Simulation summary

trigonal HgZn5S5Se [P3m1], Te(S) defect (site 5 of 5), site fraction 1/20 by r2SCAN+D3(BJ) -> calculated max. energy gap near E_F 1.453 eV, calculated HOMO-LUMO energy gap ΔE_HL 1.453 eV
monoclinic Hf3N4 (trihafnium tetranitride) [C2/m], Lu(Hf) defect (site 2 of 2), site fraction 1/12 by TPSSh -> calculated max. energy gap near E_F 1.357 eV, calculated HOMO-LUMO energy gap ΔE_HL 0.000 eV; vs experiment: undoped Hf3N4 (cubic Th3P4 type, I-43d): band gap 1.8 eV (nearly direct; spectroscopy combined with theory, soft X-ray spectroscopy)
stannite Cu2CdSnS4 [I-42m], Lu substituting for Sn, 1 in 4 by AM05 -> calculated max. energy gap near E_F 0.714 eV, calculated HOMO-LUMO energy gap ΔE_HL 0.000 eV; vs experiment: undoped Cu2CdSnS4 (tetragonal, I-42m): band gap 1.39 eV
VOF2 [P21/c], N substituting for O, 1 in 8 by r2SCAN+D3(BJ) -> calculated max. energy gap near E_F 1.129 eV, calculated HOMO-LUMO energy gap ΔE_HL 0.679 eV
orthorhombic Ga3NAs2 [C222_1] by TM -> calculated max. energy gap near E_F 0.426 eV, calculated HOMO-LUMO energy gap ΔE_HL 0.426 eV
24R-carborundum [R3m], W(Si) defect (site 4 of 8), doped with 4.17% tungsten by HISS -> calculated max. energy gap near E_F 1.036 eV, calculated HOMO-LUMO energy gap ΔE_HL 1.010 eV, cell spin magnetic moment 2 μB, highest spin moment of any atom 1.005 μB; vs experiment: undoped SiC (24R, R3m): band gap 2.73 eV (indirect, exciton energy gap, free-exciton binding energy not added, low temperature, optical absorption and luminescence)
triclinic Pt3SnSeS7 [P1], N(S) defect (site 2 of 7), site fraction 1/28 by r2SCAN+D3(BJ) -> calculated max. energy gap near E_F 0.907 eV, calculated HOMO-LUMO energy gap ΔE_HL 0.907 eV
trigonal elemental selenium [P3_121] by HSE06 -> calculated max. energy gap near E_F 1.574 eV, calculated HOMO-LUMO energy gap ΔE_HL 1.574 eV; vs experiment: band gap 1.77 eV (hexagonal)
SrHfO3 [R-3c] by HSE06 -> calculated max. energy gap near E_F 5.777 eV, calculated HOMO-LUMO energy gap ΔE_HL 5.777 eV; vs experiment: SrHfO3 (cubic perovskite, Pm-3m): band gap 6.1 eV
triclinic Ga5Al2P3As4 [P1] by WC -> calculated max. energy gap near E_F 1.218 eV, calculated HOMO-LUMO energy gap ΔE_HL 1.218 eV
orthorhombic Rb3TaS2Se2 [Fmm2], As(S) defect, doped with 12.5% arsenic by DSH (remark: doubtful) -> calculated max. energy gap near E_F 2.067 eV
monoclinic CdZnGeO4 [Cm], neutral F(i) defect, 28-atom simulation cell by HSE06 -> calculated max. energy gap near E_F 2.082 eV, calculated HOMO-LUMO energy gap ΔE_HL 0.310 eV, cell spin magnetic moment 1 μB, highest spin moment of any atom 0.211 μB